Q: What does DFT-LDA give for trigonal Mg6Co2Ag [P-3m1, no. 164] (remark: another spin order may be lower)?
A: The magnetic moment per formula unit is 0.75 μB.